Computed values

Mg7Pt2Au2 (space group Imm2) | DFT-r2SCAN | interband ε2 at 0.5 eV: 111 | interband ε2 at 0.75 eV: 73 | interband ε2 at 1 eV: 45 | interband ε2 at 1.25 eV: 30 | interband ε2 at 1.5 eV: 19 | interband ε2 at 2 eV: 12
Pt2Zn (space group P2/m) | DFT-r2SCAN | interband ε2 at 3 eV: 11 | interband ε2 at 5 eV: 5.9